With MACE-MPA-0 (machine-learned potential), we obtain for Zn2SiO4 (I-42m) a volume of the conventional unit cell (14 atoms) of 180.4 Å³.
With PET-OMat-S (machine-learned potential), we obtain for Fe2PtPd (I4/mmm, #139) a volume of the conventional unit cell (8 atoms) of 104.4 Å³.